Within r²SCAN+rVV10, the calcium zirconate (010) (Pnma)/Bi₂MoO₆(110) (Pca2₁) interface is found to have a work of separation of 1.12 J m-2, a shortest distance across the interface of 2.11 Å and an interface dipole barrier of -0.165 eV.